Computed values

formula; space group; theory; remark; result
cubic VCo; Pm-3m; r2SCAN meta-GGA; -; "highest magnetic moment on any atom 1.56 μ_B; μ_0M_s 0.95 T; absolute DOS spin polarization at E_F 63 %; magnetic energy difference ΔE = E_other − E_FM (lowest-energy other order) 77 meV per magnetic atom"
monoclinic Y2MoO7; P21/c; r2SCAN+rVV10; -; "highest magnetic moment on any atom 0.64 μ_B; μ_0M_s 0.00 T; magnetic energy difference ΔE = E_other − E_FM (lowest-energy other order) -2 meV per magnetic atom"
orthorhombic Cu5Sc6VO13; Pmm2; r2SCAN+U; the magnetic order is undecided; "highest magnetic moment on any atom 1.51 μ_B; μ_0M_s 0.07 T; absolute DOS spin polarization at E_F 100 %; magnetic energy difference ΔE = E_other − E_FM (lowest-energy other order) 1 meV per magnetic atom"
tetragonal Ti4Fe2Pd3Sn4; P42/nmc; r2SCAN meta-GGA; the magnetic order is undecided; "highest magnetic moment on any atom 2.49 μ_B; μ_0M_s 0.00 T; absolute DOS spin polarization at E_F 0.00 %; magnetic energy difference ΔE = E_other − E_FM (lowest-energy other order) 0.0 meV per magnetic atom"
monoclinic LiCrTaS3; Cm; r2SCAN+rVV10; the magnetic order is undecided; "highest magnetic moment on any atom 3.10 μ_B; μ_0M_s 0.00 T; absolute DOS spin polarization at E_F 0.00 %"